Task: estimate the r2SCAN+U+rVV10 result for monoclinic MnN2H6F2 (C2/m, monoclinic).
Answer: N NQCC (absolute value) 3.01 MHz, highest N NQR frequency 2.37 MHz, principal EFG component Vzz at the F site -3.25 ×10²¹ V/m² and ηQ(F) 0.82

Task: estimate the r2SCAN+rVV10 result for Ba3LaSe4 (Cmmm).
Answer: elastic constant C11 81.8 GPa, elastic constant C12 15.3 GPa, elastic constant C13 48.5 GPa, elastic constant C22 116 GPa, elastic constant C23 14.1 GPa and elastic constant C33 81.6 GPa

Q: What does r2SCAN+rVV10 give for triclinic C20H28Cl2CoN8O12 (P-1, triclinic)?
A: The ⟨V_Bader⟩(Co) is 9.3 Å^3, the ⟨V_Bader⟩(C) is 9.7 Å^3, the ⟨V_Bader⟩(O) is 16.6 Å^3, the ⟨V_Bader⟩(N) is 11.9 Å^3, the ⟨V_Bader⟩(H) is 5.5 Å^3 and the ⟨V_Bader⟩(Cl) is 5.4 Å^3.

Q: What does r2SCAN+rVV10 give for monoclinic PaHgI6 (C2/m, monoclinic)?
A: The local magnetic moment on Pa is 1.03 μ_B.

Task: estimate the r2SCAN+U result for tetragonal Ni2CuF6 (P4_2/mnm, tetragonal) (remark: elastically unstable).
Answer: elastic constant C11 119 GPa, elastic constant C12 97.3 GPa, elastic constant C13 103 GPa, elastic constant C33 207 GPa, elastic constant C44 -27.6 GPa and elastic constant C66 103 GPa

Q: What does SevenNet-0 (machine-learned potential) give for rhombohedral Cs2FCl (R-3m, rhombohedral) (remark: without LO-TO splitting)?
A: The top zone-centre optical mode is 158 1/cm.

Task: estimate the r²SCAN result for monoclinic AlAgSiTe2Se2 (C2, monoclinic).
Answer: E_form -0.46 eV atom⁻¹

Q: What does r²SCAN give for hexagonal Al2Pd6P (P-62m, hexagonal)?
A: The plasma frequency ωp is 4.31 eV, the Fermi-surface rms average of vF is 5.51 ×10⁵ m/s, the electrical resistivity times electron MFP is 16.1 ×10⁻¹⁶ Ω m², the minimum plasma frequency is 3.73 eV, the largest principal value of ωp is 5.30 eV and the ρ × λ (best axis) is 11.3 ×10⁻¹⁶ Ω m².

Task: estimate the r2SCAN+rVV10 with HSE06 band edges result for C on P's site in Ca8AsP3I4 (R-3m) (in the growth that favours it most).
Answer: energy of defect formation with the Fermi level at the gap centre 1.57 eV

Q: What does r²SCAN give for orthorhombic WMg3P3 (Cmcm, orthorhombic)?
A: The density of states within about 0.4 eV of the Fermi energy is 0.281 states/eV per atom.

Task: estimate the r²SCAN result for monoclinic Zn3Cd2Mg3O8 (Cm, monoclinic) (at 3 GPa).
Answer: average volume per atom 12.6 Å3/atom

Task: estimate the r2SCAN+SOC result for holes in the valence band of orthorhombic SrBa3S4 (Cmmm, orthorhombic).
Answer: S (900 K, doping 1e+18 cm⁻³) 800 μV/K, S (900 K, doping 1e+19 cm⁻³) 601 μV/K, S (900 K, doping 1e+20 cm⁻³) 404 μV/K and S (900 K, doping 1e+21 cm⁻³) 216 μV/K

Q: What does r²SCAN give for orthorhombic Rh8La4P9 (Cmcm, orthorhombic)?
A: The ⟨V_Bader⟩(La) is 19.7 Å^3, the ⟨V_Bader⟩(Rh) is 16.7 Å^3 and the ⟨V_Bader⟩(P) is 16.4 Å^3.

Q: What does r2SCAN+SOC give for monoclinic Ir2NiMg (C2/m, monoclinic)?
A: The μ₀M_spin is 0.21 T.

Task: estimate the r2SCAN shifted to the HSE06 gap result for monoclinic Rh3Sr2O8 (C2/m, monoclinic).
Answer: index of refraction at 42° to the b-axis for a wavelength of 589 nm 1.81, n(589 nm) at 25° from the a axis 2.32 and n(589 nm) at 42° from c 3.25

Task: estimate the r²SCAN result for monoclinic BiOF (P2_1/c, monoclinic).
Answer: me* 0.84 m₀